{"formula": "TaNb4Cu4Si4", "sg": "I4/m", "xc": "r2SCAN", "absorptive part ε_2 of the interband dielectric function averaged from 800 to 2500 nm": 38}
{"formula": "Au4CuSi", "sg": "P4/mmm", "xc": "r2SCAN", "absorptive part ε_2 of the interband dielectric function averaged from 800 to 2500 nm": 34}
{"formula": "CoGaMnTi", "sg": "Pmmm", "xc": "r2SCAN", "absorptive part ε_2 of the interband dielectric function averaged from 800 to 2500 nm": 37}
{"formula": "K3Au2", "sg": "Immm", "xc": "r2SCAN", "absorptive part ε_2 of the interband dielectric function averaged from 800 to 2500 nm": 6.2}
{"formula": "InPd6Pt5", "sg": "Cmmm", "xc": "r2SCAN", "absorptive part ε_2 of the interband dielectric function averaged from 800 to 2500 nm": 60}
{"formula": "NiPaRh2", "sg": "P4/mmm", "xc": "r2SCAN", "absorptive part ε_2 of the interband dielectric function averaged from 800 to 2500 nm": 16}
{"formula": "AuCaLaSi3", "sg": "Fmmm", "xc": "r2SCAN", "absorptive part ε_2 of the interband dielectric function averaged from 800 to 2500 nm": 16}
{"formula": "Ta4GeP", "sg": "P4/mcc", "xc": "r2SCAN", "absorptive part ε_2 of the interband dielectric function averaged from 800 to 2500 nm": 42}
{"formula": "BaCoGaMg2", "sg": "P4/mmm", "xc": "r2SCAN", "absorptive part ε_2 of the interband dielectric function averaged from 800 to 2500 nm": 16}
{"formula": "La2MgIr2", "sg": "Immm", "xc": "r2SCAN", "absorptive part ε_2 of the interband dielectric function averaged from 800 to 2500 nm": 25}
{"formula": "Ag2Ge4La3Pt2", "sg": "Immm", "xc": "r2SCAN", "absorptive part ε_2 of the interband dielectric function averaged from 800 to 2500 nm": 25}
{"formula": "Ag2PrSi2", "sg": "I4/mmm", "xc": "r2SCAN", "absorptive part ε_2 of the interband dielectric function averaged from 800 to 2500 nm": 24}
{"formula": "CeHgLaO2", "sg": "I4mm", "xc": "r2SCAN", "absorptive part ε_2 of the interband dielectric function averaged from 800 to 2500 nm": 14}
{"formula": "As2Bi2HfZr3", "sg": "P3m1", "xc": "r2SCAN", "absorptive part ε_2 of the interband dielectric function averaged from 800 to 2500 nm": 34}
{"formula": "Ag2BaSbTe4", "sg": "I222", "xc": "r2SCAN+rVV10", "absorptive part ε_2 of the interband dielectric function averaged from 800 to 2500 nm": 6.7}
{"formula": "Ga4In2La3", "sg": "C2/m", "xc": "r2SCAN", "absorptive part ε_2 of the interband dielectric function averaged from 800 to 2500 nm": 20}
{"formula": "As2CaMnPd", "sg": "I-4m2", "xc": "r2SCAN", "absorptive part ε_2 of the interband dielectric function averaged from 800 to 2500 nm": 20}
{"formula": "Ba2MnS4", "sg": "I4/mmm", "xc": "r2SCAN+rVV10", "absorptive part ε_2 of the interband dielectric function averaged from 800 to 2500 nm": 4.5}
{"formula": "CSbScY2", "sg": "P4/mmm", "xc": "r2SCAN", "absorptive part ε_2 of the interband dielectric function averaged from 800 to 2500 nm": 16}
{"formula": "Al5CuMo2", "sg": "P4/mmm", "xc": "r2SCAN", "absorptive part ε_2 of the interband dielectric function averaged from 800 to 2500 nm": 9.6}
{"formula": "CuNiRhZr", "sg": "Pmmm", "xc": "r2SCAN", "absorptive part ε_2 of the interband dielectric function averaged from 800 to 2500 nm": 18}
{"formula": "MgSb3Zn3", "sg": "R-3", "xc": "r2SCAN", "absorptive part ε_2 of the interband dielectric function averaged from 800 to 2500 nm": 13}
{"formula": "C3Mo2Ti2", "sg": "C2/m", "xc": "r2SCAN", "absorptive part ε_2 of the interband dielectric function averaged from 800 to 2500 nm": 28}
{"formula": "FeIr3", "sg": "P4/mmm", "xc": "r2SCAN", "absorptive part ε_2 of the interband dielectric function averaged from 800 to 2500 nm": 88}
{"formula": "Ge2LaPdSr", "sg": "C2/m", "xc": "r2SCAN", "absorptive part ε_2 of the interband dielectric function averaged from 800 to 2500 nm": 18}
{"formula": "Be17Ti2", "sg": "R-3m", "xc": "r2SCAN", "absorptive part ε_2 of the interband dielectric function averaged from 800 to 2500 nm": 34}
{"formula": "Bi5TeY6", "sg": "C2/m", "xc": "r2SCAN+rVV10", "absorptive part ε_2 of the interband dielectric function averaged from 800 to 2500 nm": 3.9}
{"formula": "Sc2Rh12P7", "sg": "P-6", "xc": "r2SCAN", "absorptive part ε_2 of the interband dielectric function averaged from 800 to 2500 nm": 26}
{"formula": "InSnY2", "sg": "P4/mmm", "xc": "r2SCAN", "absorptive part ε_2 of the interband dielectric function averaged from 800 to 2500 nm": 26}
{"formula": "Ge3MgPRh6", "sg": "P-6m2", "xc": "r2SCAN", "absorptive part ε_2 of the interband dielectric function averaged from 800 to 2500 nm": 31}